DFT results

crystal	space group	theory	average volume per atom [A^3/atom]
AgMg3O12P3Pd	Imma, #74	r2SCAN+rVV10	11.0